First-principles data

Within r2SCAN+rVV10, InGeF5 (space group C2/m) is found to have an elastic constant (C11) of 25.9 GPa, an elastic constant (C12) of 8.4 GPa, an elastic constant (C13) of 26.2 GPa, an elastic constant (C22) of 207 GPa, an elastic constant (C23) of 25.6 GPa and an elastic constant (C33) of 53.4 GPa.
C14 Laves phase Co2Nb was studied in r²SCAN, where its mean Bader charge (Nb) equals 0.88 e and its mean Bader charge (Co) equals -0.44 e.
Within r2SCAN+U, CoAuO2 (space group R-3m) (at 600 K) is found to have a median free path (heat carriers) of 37 nm, a median speed (heat carriers) of 4.0 km/s and a median lifetime (heat carriers) of 8.2 ps.
Within r²SCAN, Cd2LiPt (space group Fm-3m) is found to have a mean Bader charge (Li) of 0.86 e, a mean Bader charge (Pt) of -1.19 e and a mean Bader charge (Cd) of 0.16 e.
Within MS1, In4AlN2Sb3 (space group R3m) is found to have a density of states within about 0.2 eV of the Fermi level of 0.220 states/eV per atom.
A disordered solid solution of Ta0.476Nb1.524C (space group P-3m1) was studied in r²SCAN, where its mean nearest neighbour distances (Ta–C) equals 2.19 Å and its mean nearest neighbour distances (Nb–C) equals 2.20 Å.
BBeSc (space group P6_3/mmc) was studied in r2SCAN+rVV10, where its net moment equals 0.00 μB/atom.
Within HSE, GeInS4Y (space group P2_1) is found to have a calculated band gap of 2.15 eV.
Sc5Te (space group P4/mmm) was studied in r²SCAN, where its magnetisation equals 0.027 T and its spin polarisation at Fermi level equals 4 %.
hexagonal Co(10-11)/Si2CN4(100) was studied in r2SCAN+rVV10, where its shortest distance across equals 2.05 Å and its interface dipole equals -0.275 eV.
CuIn3Sc4 (space group P4/mmm) was studied in r²SCAN, where its reflectance (450 nm) equals 49 %, its reflectance (550 nm) equals 49 %, its reflectance (633 nm) equals 48 % and its reflectance (650 nm) equals 49 %.
CsTaSiS5 (space group P-1) was studied in r2SCAN+rVV10, where its hole mass (at 13° from c) equals 0.67 m_e, its hole mass (at 13° from a) equals 3.1 m_e and its hole mass (at 2° from the normal to the ac plane) equals 7.2 m_e.